According to TM, ScAlN2 (I41/amd) has a unit-cell volume of 160.2 Å³, a number of formula units Z of 4 and a volume per atom of 10.01 Å³. According to r2SCAN meta-GGA, zirconium niobium nitride (Zr7NbN8) (Fm-3m) has a unit-cell volume of 761.0 Å³ and a number of atoms in the cell of 64. At the r2SCAN meta-GGA level, cadmium mercury magnesium selenide (Cd2HgMgSe4) (Pmm2) shows a unit-cell volume (8 atoms) of 226.7 Å³. According to DFT (PBEsol), Ge3S4Sn (Pmmm) has a unit-cell volume of 161.8 Å³, a number of formula units Z of 1 and a volume per atom of 20.23 Å³. At the DFT (PBE) level, TiNbAl4 (Amm2) shows a unit-cell volume of 193.0 Å³ and a number of atoms in the cell of 12. At the DFT (PBEsol) level, BrI2Pt (C2/c) shows a unit-cell volume of 985.9 Å³ and a number of formula units Z of 8. At the DFT (PBEsol) level, Nb8Mo6FeNi intermetallic (Fmmm) shows a unit-cell volume (64 atoms) of 1007 Å³ and a volume per atom of 15.74 Å³. At the r2SCAN meta-GGA level, YCuPb (F-43m) shows a unit-cell volume of 278.8 Å³ and a number of formula units Z of 4.